First-principles data

With DFT-r2SCAN, we obtain for MgZnNI (Pnma, #62) a m_h* (∥ a) of 1.2 m0, an effective mass of holes in the c direction of 2.0 m0 and a m_h* (∥ b) of 4.1 m0.
Calculations on electrons in La2Zr2O5S2 (I4/mmm) with r2SCAN + SOC yield a thermopower at 600 K for a doping level of 1e+18 cm⁻³ of -554 μV K⁻¹, a thermopower at 600 K for a doping level of 1e+19 cm⁻³ of -356 μV K⁻¹, a thermopower at 600 K for a doping level of 1e+20 cm⁻³ of -162 μV K⁻¹ and a thermopower at 600 K for a doping level of 1e+21 cm⁻³ of -66 μV K⁻¹.
Calculations on YCoIr (Imma, #74) with DFT-r2SCAN yield a perceptual lightness L* of 80, a color coordinate a* of 1, a CIELAB b* of 0.00 and a C* (CIELAB color) of 1.
Calculations on thortveitite-type In2Ge2O7 with AMSET without the carriers' screening of phonons (r2SCAN's bands fitted to HSE06's, with spin-orbit coupling) yield an AMSET electron drift mobility at T = 900 K of 7 cm2/V·s, a maximum n-type power factor at 900 K (AMSET) of 1.4 μW/(cm K²), a Seebeck coefficient calculated with AMSET at 900 K and an electron concentration of 10¹⁹ cm⁻³ of -282 μV K⁻¹, a peak n-type ZT at 900 K with an assumed lattice thermal conductivity of 0.11, an AMSET electron mobility along the second-best axis at 900 K of 6 cm2/V·s and a polar optical phonon scattering rate of electrons in the pure crystal at 900 K of 856.4 per ps.
Calculations on a nearest-neighbor H_i–Hf_In pair in InGaZnO4 (P2/m, #10) (long-range-ordered alloy) with DFT-r2SCAN yield a complex binding energy (Hf_In^+ + H_i^+ -> (Hf_In-H_i)^2+, positive if bound) of -0.04 eV.
Calculations on the Sr2Pd2Al(010) surface (Fdd2, #43) (terminated by half a layer of Al, with Sr beneath) with DFT-r2SCAN yield a direction-averaged surface stress (tensile positive) of 1.0 N/m.
With DFT-r2SCAN, we obtain for ZrZnGe (Pnma, #62) a Drude plasma frequency of 2.18 eV, an rms electron group velocity at E_F of 4.90 ×10⁵ m/s, a bulk resistivity × electron mean free path of 56.7 ×10⁻¹⁶ Ω m², a minimum plasma frequency of 2.02 eV, a Drude plasma energy (maximum over directions) of 2.28 eV and a best-axis ρλ of 52.8 ×10⁻¹⁶ Ω m².
With r2SCAN+U, we obtain for TaVO4 (I41md, #109) a single-crystal elastic constant C11 of 495 GPa, a single-crystal elastic constant C12 of 33.0 GPa, a single-crystal elastic constant C13 of 156 GPa, a single-crystal elastic constant C33 of 404 GPa, a single-crystal elastic constant C44 of 96.8 GPa and a single-crystal elastic constant C66 of 48.1 GPa.
With r2SCAN+rVV10 with HSE06 band edges, we obtain for monolayer GeSe on Ti(11-20) (remark: the sheet didn't stay whole; this method failed a lab check: a barrier's change between two contacts, against spectra) a Schottky barrier to the conduction band of 1.146 eV and a Schottky barrier to the valence band of 0.724 eV.
Calculations on chalcopyrite In0.5Al0.5As (I-42d, #122) with DFT-r2SCAN (remark: signs depend on the cell's orientation) yield a NLO coefficient d14 of 63.4 pm/V.
With DFT-r2SCAN, we obtain for BiInSnO6 (P42nm, #102) a K_0 of 175 GPa.
With r2SCAN+U, we obtain for Rb2NaUBr6 (P21/c) a density of states effective mass for electrons of 16 m0, a N_c at 300 K of 1.6e+21 cm⁻³, a ΔE to next CB (same spin) of 0.00 eV, an energy of the opposite-spin conduction band minimum above the CBM of 0.16 eV, a valence-band density-of-states effective mass of 25 m0 and a valence band effective density of states N_v at 300 K of 3.2e+21 cm⁻³.
With r2SCAN and r2SCAN+rVV10, we obtain for ordered Mg0.5Zn0.5Te (I-42d, #122) a max. EO coefficient r_ij of 3.06 pm/V, a maximum electro-optic figure of merit n³r of 47.4 pm/V and a largest n³r divided by the dielectric constant along the field of 5.47 pm/V.
Calculations on Sn(NH2)2F2 (C2/m, #12) with r2SCAN+rVV10 yield a shortest N–H bond length of 1.02 Å, a shortest H–F bond length of 1.84 Å and a shortest Sn–F bond length of 2.01 Å.
Calculations on NaOsAsO6 (C2, #5) with DFT-r2SCAN yield a density of states effective mass for electrons of 14 m0, a N_c at 300 K of 1.3e+21 cm⁻³, a ΔE to next CB (same spin) of 0.01 eV, an effective hole mass of 10 m0, a valence-band density-of-states effective mass of 13 m0 and a valence band effective density of states N_v at 300 K of 1.2e+21 cm⁻³.
Calculations on Rh4CuIn3 (P4/mmm, #123) with DFT-r2SCAN yield a single-crystal elastic constant C11 of 293 GPa, a single-crystal elastic constant C12 of 93.8 GPa, a single-crystal elastic constant C13 of 148 GPa, a single-crystal elastic constant C33 of 242 GPa, a single-crystal elastic constant C44 of 99.0 GPa and a single-crystal elastic constant C66 of 42.2 GPa.
Calculations on Fe5Rh6Zn (Immm, #71) with DFT-r2SCAN yield a modulus of rigidity (G) of 98.3 GPa, a Young's modulus of 255 GPa, a Poisson ratio of 0.30, a density of 9.94 g/cm³, an incompressibility K of 212 GPa and a universal anisotropy factor A_U of 0.27.
With DFT-r2SCAN, we obtain for Ga2Ti2O7 (P-1) an orientationally averaged coefficient of linear thermal expansion α_L at 300 K from fully quasiharmonic r²SCAN calculations of 6.5 ×10⁻⁶ K⁻¹ and a proportion of the positive part of the thermal expansion coefficient α at 300 K cancelled by phonons with Grüneisen parameter γ < 0, from the r2SCAN functional of 1 %.
Calculations on C_O in monoclinic ZrO2 with DFT-HSE06 yield a total spin moment for q = +3 of 1 Bohr magnetons and a total spin moment for q = -2 of 0 Bohr magnetons.
With r2SCAN+rVV10, we obtain for C10H24Cl4CuN4S2 (P-1, #2) an electric field gradient V_zz at Cu of -10.4 ×10²¹ V/m², a quadrupole asymmetry parameter for copper of 0.08, an unsigned quadrupole coupling constant (QCC) of Cu of 55.4 MHz, a highest nuclear quadrupole resonance frequency of copper of 27.7 MHz, an electric field gradient V_zz at S of -21.2 ×10²¹ V/m² and a quadrupole asymmetry parameter for sulfur of 0.95.
Calculations on PtNi2Si4 (R-3m) (at 6 GPa) with HSEsol yield a theoretical energy band gap of 0.0 eV.
Calculations on CaIrZnAl (Amm2, #38) with DFT-r2SCAN yield an imaginary part of the dielectric constant due to interband transitions at 3 eV of 10 and an imaginary part of the dielectric constant due to interband transitions at 5 eV of 4.1.
With r2SCAN + SOC, we obtain for Sc2MnCuC (P4/mmm) a Cu orbital magnetic moment (spin quantization axis along c) of -0.009 Bohr magnetons and a m_orb(Cu) for M ∥ a of -0.005 Bohr magnetons.
With DFT-HSE06, we obtain for H_i in YCuS2 (Pnma, #62) an ε(+/-) − E_v of 1.61 eV and an E_c − ε(+/-) of 1.06 eV.
With DFT-r2SCAN, we obtain for TaFe4Ni (F-43m, #216) a mean Ta Bader volume of 14.4 Å3, a mean Fe Bader volume of 11.9 Å3 and a mean Ni Bader volume of 13.2 Å3.
With r2SCAN+rVV10 with HSE06 band edges, we obtain for ScRh3(111) deposited on GaPO4(0001) (remark: this method failed a lab check: a barrier's change between two metals on one substrate) a Schottky barrier to the conduction band of 2.50 eV and a Schottky barrier to the valence band of 4.21 eV.
Calculations on MgCu2SiSSe3 (Cm) (+1.6% biaxial strain in the (001) plane) with MS2 yield an effective mass of electrons of 0.18 m0.
With r2SCAN+U, we obtain for CrTiVO6 (P42nm, #102) a Cr local moment of 2.32 Bohr magnetons, a Ti local moment of 0.04 Bohr magnetons and a V local moment of 0.20 Bohr magnetons.
Calculations on Rb4Sn2Te7 (C2/c, #15) with r2SCAN+rVV10 yield an average surface energy of the equilibrium crystal shape of 0.19 J/m², a largest {hkl} Wulff area fraction of 32 %, an equilibrium morphology flatness of 1.39, an elongation of the equilibrium crystal habit of 1.3, an ECS sphericity of 0.87 and a 5 nm particle formation energy of -0.695 eV atom⁻¹.
With r2SCAN+rVV10, we obtain for C2H18N18 (P-1) a density of states effective mass for electrons of 8.9 m0, a N_c at 300 K of 6.7e+20 cm⁻³, an E_CB2 − E_CB1 of 2.51 eV, an effective hole mass of 13 m0, a valence-band density-of-states effective mass of 13 m0 and a valence band effective density of states N_v at 300 K of 1.1e+21 cm⁻³.
Calculations on Sn-119 Moessbauer spectrometry of K3SnAs3 (Cm, #8) with r2SCAN+rVV10 yield a Sn isomer shift relative to CaSnO3 or SnO2 of 2.31 mm/s, a quadrupole splitting ΔE_Q of Sn of 1.58 mm/s, an electric field gradient V_zz at Sn of -18.6 ×10²¹ V/m² and a quadrupole asymmetry parameter for tin of 0.41.
Calculations on Gd3ScO (Pm-3m, #221) with DFT-r2SCAN yield a ΔE_f of -1.2 eV atom⁻¹.